DFT results

Q: What does r²SCAN give for SrSi2O5 in Cmce?
A: The isochoric heat capacity CV at T = 50 K is 12.8 J/(mol K), the isochoric heat capacity CV at T = 100 K is 40.0 J/(mol K), the isochoric heat capacity CV at T = 200 K is 92.8 J/(mol K), the isochoric heat capacity CV at T = 298 K is 128.8 J/(mol K), the isochoric heat capacity CV at T = 600 K is 174.4 J/(mol K) and the isochoric heat capacity CV at T = 1000 K is 189.6 J/(mol K).

Task: estimate the PBEsol+DMFT result for LaNi2SnP in P4/nmm.
Answer: Sommerfeld parameter γ 7.885 mJ/(mol K²)

Q: What does PBEsol+DMFT give for the (001) facet of RhGa4 in P-421c (6.5 Å film)?
A: The Sommerfeld parameter γ is 9.065 mJ/(mol K²).

Task: estimate the r²SCAN result for ordered LaCuSn0.5Ge0.5 in P-6m2.
Answer: E_above_hull 18 meV/atom, cohesive energy 4.49 eV/atom, electronic DOS g(EF) 0.25 per eV per atom, unrenormalised electronic heat capacity coefficient 1.74 mJ/(mol K²), mass per unit volume 6.98 g cm⁻³ and energy of formation including the spin-orbit interaction -0.689 eV/atom